tetragonal Au2Pd4Y (I4/mmm, tetragonal) by r2SCAN => field gradient Vzz (Y) 2.14 ×10²¹ V/m², field gradient's asymmetry (Y) 0.00, field gradient Vzz (Pd) 9.67 ×10²¹ V/m², quadrupole coupling size (Pd) 154 MHz, highest NQR line (Pd) 45.9 MHz
RbUNbO6 (Imma) by r2SCAN => electrons per atom (filled shells, Nb 4d) 2.4, band centre from the valence band top (filled shells, Nb 4d) -3.61 eV, electrons per atom (filled shells, O 2p) 4.7, band centre from the valence band top (filled shells, O 2p) -2.15 eV
monoclinic PdNa2C4 (C2/m, monoclinic) by HSE06 (remark: without LO-TO splitting) => highest zone-center phonon frequency 2050 cm⁻¹
orthorhombic Sn2NbTi3 (Cmmm, orthorhombic) by r2SCAN => magnetisation 0.087 T, spin polarisation at Fermi level 30 %
trigonal Ir4Cu3Ge2 (P-3m1, trigonal) by r2SCAN => lowest optical phonon at the zone centre (negative if imaginary) 80.65 cm⁻¹
triclinic C11H15CuN3O5 (P-1, triclinic) by r2SCAN+rVV10 shifted to the HSE06 gap => refractive index at long wavelengths 1.72, electronic permittivity 2.97, refractive index at 589 nm 1.76, birefringence at long wavelengths 0.375, birefringence at 589 nm 0.423, Abbe number 24
PtCuZn2 (I4/mmm) by r2SCAN => nearest neighbours (Cu–Zn) 2.65 Å, nearest neighbours (Pt–Zn) 2.65 Å
monoclinic VCaF5 (C2/c, monoclinic) by r2SCAN+U => shear modulus 33.0 GPa, Young's modulus 87.3 GPa, Poisson ratio 0.32, density 3.04 g/cm³, hydrostatic bulk modulus 80.8 GPa, universal anisotropy index 4.9
monoclinic C8H7NO2S (P21/c, monoclinic) by r2SCAN+rVV10 => electrons per atom (filled shells, N 2p) 3.4, band centre from the valence band top (filled shells, N 2p) -3.09 eV, electrons per atom (filled shells, S 3p) 1.6, band centre from the valence band top (filled shells, S 3p) -7.58 eV
Cd2SeTe (001) with a ScIn3 overlayer by r2SCAN with HSE06 band edges (remark: this method failed its lab check) => electron barrier -0.47 eV, hole barrier 1.57 eV
tetragonal Pd3LaB (P4mm, tetragonal) by r2SCAN => absorption of a small sphere in water (400 to 700 nm) 16 μm²/μm³, absorption of a small sphere in water (700 to 1350 nm) 4.5 μm²/μm³
hexagonal VRbBr3 (P63/mmc, hexagonal) by r2SCAN+U+rVV10 => energy above hull 0.0 meV/atom, density 4.22 g/cm³
tetragonal PtHo2SrO5 (P4/mbm, tetragonal) by r2SCAN => bulk modulus 154 GPa
orthorhombic TiY3N4 (Cmmm, orthorhombic) by r2SCAN, with independent particles => film's extinction coefficient k at 365 nm 1.21, film's refractive index n at 365 nm 2.54
orthorhombic Ni3Sc2Si5 (Ibam, orthorhombic) by r2SCAN => interband ε2 (0.5 eV) 52, interband ε2 (0.75 eV) 48, interband ε2 (1 eV) 37, interband ε2 (1.25 eV) 28, interband ε2 (1.5 eV) 24, interband ε2 (2 eV) 19
rhombohedral Ag6TeO6 (R-3, rhombohedral), holes by r2SCAN with spin–orbit coupling (remark: The undoped crystal's own electrons and holes change the coefficient by 10 μV/K or more up to 10¹⁹ per cm³ at 600 K and up to 10²⁰ at 900 K, and the second set's often at heavier doping and lower temperature too. Those values, of which some even have their sign reversed, hang on the gap, and on giving electrons and holes the same relaxation time. r2SCAN usually makes a gap too narrow. HSE06 gives these bands a gap of 1.20 eV) => highest power factor over relaxation time (300 K) 27 ×10¹⁰ W/(m K² s), highest power factor over relaxation time (600 K) 36 ×10¹⁰ W/(m K² s), highest power factor over relaxation time (900 K) 38 ×10¹⁰ W/(m K² s)